- CsMn2P2 in I4/mmm, tetragonal: LDA (remark: doubtful: the run may have ended in a false, metastable or unconverged electronic or spin state) volume of the conventional unit cell 197.6 Å³, number of formula units Z 2, volume per atom 19.76 Å³
- rutile TaO2 in P42/mnm, tetragonal: PBEsol cell volume V (Z = 2) 70.07 Å³
- NiAl4Pb in P4/mmm, tetragonal: LAK (remark: doubtful: it relaxed to a cell whose proportions differ from the given one's by over 8%) unit cell volume (Z = 1) 123.1 Å³
- Y2Mn3P4 in R-3m, rhombohedral: r2SCAN+rVV10 cell volume (hexagonal axes) 515.2 Å³, number of formula units Z 3
- Sm4Re3Al5 in C2221, orthorhombic: PBEsol cell volume 937.0 Å³, number of formula units Z 4
- TiFe6Co in I4/mmm: r2SCAN volume of the unit cell (Z = 2) 191.4 Å³, volume per atom 11.96 Å³
- Ba3BiAu3F3 in R-3m, rhombohedral: optB86b-vdW unit cell volume (hexagonal axes) 1582 Å³, number of formula units Z 6
- K3As in P63/mmc, hexagonal: r2SCAN+rVV10 unit cell volume (Z = 2) 290.9 Å³
- BeZn3O4 in P3m1, trigonal: MACE-MPA-0+D3(BJ) (machine-learned potential) volume of the conventional unit cell 86.88 Å³, number of atoms in the cell 8
- InGa2Al in R-3m, rhombohedral: PET-MAD-S 1.6 (machine-learned potential) volume of the conventional unit cell (hexagonal axes) 233.5 Å³, number of formula units Z 3
- 2H-AuAlO2: r2SCAN+rVV10 volume of the conventional unit cell 88.24 Å³, number of atoms in the cell 8
- kesterite-type MgCu2SnS4: CHGNet 0.3.0 (machine-learned potential) cell volume V (Z = 2) 335.4 Å³, volume per atom 20.96 Å³
- In2Ga4AlAuSb8 in Cm, monoclinic: PET-MAD-S 1.6 (machine-learned potential) conventional cell volume 975.5 Å³, number of formula units Z 2
- KLiS in P4/nmm: LDA unit-cell volume (6 atoms) 119.4 Å³
- KBeCrTe3 in Cmcm, orthorhombic: r2SCAN+rVV10 unit cell volume (Z = 4) 656.4 Å³
- mu-Ta7Fe6: r2SCAN cell volume (hexagonal axes, 39 atoms) 578.9 Å³